First-principles data

Task: estimate the HSE06 + SOC result for HgCd3Te4 (space group P-4m2).
Answer: carrier concentration n = p in the undoped material at 600 K 2.6e+15 per cm³ and carrier concentration n = p in the undoped material at 900 K 7.7e+16 per cm³

Task: estimate the hybrid DFT (HSE06) result for gallium-site silicon in wurtzite gallium nitride.
Answer: μ_spin(q = +1) 0 μB

Q: What does r2SCAN+rVV10 give for rhombohedral Pd20Te7(11-20) on an orthorhombic Ni2Si(100) substrate?
A: The interface separation energy is 3.02 J/m2, the shortest interatomic distance across the interface is 2.41 Å and the contact potential across the interface is 0.31 eV.

Task: estimate the DFT (PBEsol) result for AuPt7Zr2 (space group Amm2).
Answer: formation enthalpy -0.85 eV atom⁻¹

Task: estimate the DFT (PBEsol) result for a neutral manganese-on-iron antisite defect (site 2 of 5) in PdPt2Fe8Mn (space group Pm) (24 atoms per supercell, pure elements as reference) (remark: not the ground state).
Answer: energy of formation 0.28 eV

Task: estimate the r2SCAN+rVV10 with HSE06 band edges result for P21/c Ag2SiS3(10-1) on Fd-3m Ag2MoO4(111).
Answer: valence band offset (film relative to the substrate) -0.30 eV and conduction band offset (film relative to the substrate) -1.29 eV

Task: estimate the DFT (PBEsol) result for Sb2O3 (space group P-421c).
Answer: static εr 25.0
In experiments on Sb2O3 (phase not stated), the static permittivity is 12.8 (298 K, 1.5-2 kHz).

Q: What does r2SCAN+rVV10 give for WNiRb2S4 (space group Fddd)?
A: The a-axis electron effective mass is 1.5 m₀, the electron m* (∥ b) is 1.5 m₀ and the effective electron mass in the c direction is 2.7 m₀.